First-principles data

Calculations on AgIrRh<sub>4</sub>Ni<sub>2</sub>Al<sub>8</sub> (Imm2) with DFT-r2SCAN yield a volume of the conventional unit cell (Z = 2) of 424.9 Å³ and a volume per atom of 13.28 Å³.
With vdW-DF3-opt2, we obtain for the V-Mo compound V<sub>9</sub>Mo<sub>2</sub> (C2/m) a volume of the conventional unit cell (Z = 2) of 297.4 Å³ and a volume per atom of 13.52 Å³.